| compound | symmetry | theory | bulk modulus [GPa] |
|---|---|---|---|
| orthorhombic NbMoTe$_3$I | Pmmn | r2SCAN+rVV10 | 38 |
| tetragonal VW$_4$Cr$_3$ | P4/mmm | r2SCAN | 289 |